| compound | space group | theory | result |
|---|---|---|---|
| Ca10Si3O12(SO4)3F2 | P-6 | r2SCAN | magnetic moment 0.0 μB per atom |
| MgCoP4O12 | C2/c | HSE06 | maximum absolute site-projected moment within Co spheres 2.64 μ_B |
| Sc$_4$RuPt$_3$ | P4/mmm | r2SCAN | interband contribution to ε$_2$ at 3 eV 7.9; interband contribution to ε$_2$ at 5 eV 17 |
| Sr$_4$CaMg | P4/mmm | r2SCAN | formation energy from the elements 0.0 eV atom⁻¹ |